Formula; Symmetry; Method; Remark; Magnetic moment [μB/formula unit]
Ir2BaSi2; P21/c; DFT (r2SCAN); -; 0.00
K5AlO4; Pbca; DFT (r2SCAN); -; 0.00
RbLaC2N4; R-3m; r2SCAN+rVV10; -; 0.00
Sr2Mn4SnSi3; Amm2; BEEF-vdW; another spin order may be lower; 7.83
Sn3Ti16TeO40; P1; r2SCANh; -; 0.00
ScIrB2O6; R-3; DFT (r2SCAN); -; 0.00
Co5W; Cmmm; v2-sregTM; another spin order may be lower; 4.84
SnPbSe2; R-3m; r2SCAN+rVV10; -; 0.00